DFT results

Al6O11Sr2 in Pnnm; r2SCAN; avg. Bader charge (Sr): 1.66 e; avg. Bader charge (Al): 2.57 e; avg. Bader charge (O): -1.70 e